When hexagonal Sc6Sn2As (P-62m, no. 189) is calculated with DFT (r2SCAN), the arsenic 4s occupation number per atom is 1.6, the As 4s-band center vs. EF (occupied states) is -11.86 eV, the arsenic 4p occupation number per atom is 4.1 and the As 4p-band center vs. EF (occupied states) is -3.91 eV.